First-principles data

SCAN gives pyrochlore yttrium dititanate a cell volume V of 1025 Å³ and a number of formula units Z of 8.

DFT (LDA) predicts that TiTaNbC3 (P-3m1) has a cell volume V of 125.0 Å³ and a number of atoms in the cell of 12.

DFT (r2SCAN) predicts that trigonal CuPSZr (P3m1, #156) has a cell volume V of 72.56 Å³ and a number of atoms in the cell of 4.

DFT (r2SCAN) predicts that orthorhombic Ag2F6Y (Immm, #71) has a cell volume V (18 atoms) of 248.0 Å³.

hybrid DFT (HSE06) predicts that monoclinic AlAs4GaIn4P2 (Cm, #8) has a cell volume V (Z = 2) of 616.0 Å³ and a volume per atom of 25.66 Å³.

PBE+D4 gives tetragonal As2In3Sb (I-4m2, #119) a cell volume V (Z = 2) of 370.2 Å³.

DFT (r2SCAN) predicts that quadruple perovskite Cu3O12Sn4Sr has a cell volume V (Z = 2) of 455.6 Å³.

r2SCAN+D3(BJ)-ATM predicts that monoclinic AuBaO2 (C2/m, #12) has a cell volume V (8 atoms) of 184.2 Å³ and a volume per atom of 23.03 Å³.

DFT (r2SCAN) predicts that CrB-type CaSi (Cmcm) has a cell volume V of 190.1 Å³ and a number of formula units Z of 4.

rVV10 gives hexagonal Se2Te4W3 (P-6m2, #187) a cell volume V of 229.1 Å³ and a number of formula units Z of 1.

DFT (r2SCAN) gives tetragonal Bi2NbSi2Zr (P4mm, #99) a cell volume V of 123.3 Å³ and a number of atoms in the cell of 6.

DFT (r2SCAN) predicts that tetragonal NbNi4 (I4/m, #87) has a cell volume V (10 atoms) of 117.5 Å³.

DFT (r2SCAN) gives tetragonal Co2VZn (P4/mmm, #123) a cell volume V (Z = 1) of 45.87 Å³.

hybrid DFT (HSE06) predicts that Nb3Pd (Pm-3n) has a cell volume V of 137.2 Å³ and a number of atoms in the cell of 8.

DFT (r2SCAN) predicts that tetragonal Cd2Ni2PdZn (P4/mmm, #123) has a cell volume V of 86.28 Å³, a number of atoms in the cell of 6 and a volume per atom of 14.38 Å³.

MACE-MPA-0 (machine-learned potential) predicts that InGaSeTe (Fmmm) has a cell volume V of 946.1 Å³, a number of atoms in the cell of 32 and a volume per atom of 29.57 Å³.

r2SCAN+rVV10 predicts that hexagonal ClPoSb (P63mc, #186) has a cell volume V of 190.7 Å³ and a number of atoms in the cell of 6.

DFT (r2SCAN) gives monoclinic arsenic dioxide (C2/c, #15) a cell volume V (Z = 8) of 250.6 Å³.

r2SCAN+U predicts that MgPuF5 (C2/c) has a cell volume V (Z = 4) of 429.2 Å³.

r2SCAN+U predicts that Li3V2O5 (P1) has a cell volume V (Z = 2) of 172.2 Å³.

DFT (LDA) predicts that trigonal Ge2S5Sb2 (P-3m1, #164) has a cell volume V of 188.3 Å³ and a number of formula units Z of 1.

DFT (LDA) gives tetragonal AlCuSc4Te8 (P-42m, #111) a cell volume V of 446.5 Å³, a number of atoms in the cell of 14 and a volume per atom of 31.89 Å³.

DFT (PBEsol) gives cubic C4CrNb3 (Pm-3m, #221) a cell volume V (8 atoms) of 84.44 Å³.

DFT (r2SCAN) predicts that cubic strontium stannate (Pm-3m, #221) has a cell volume V of 66.90 Å³ and a number of formula units Z of 1.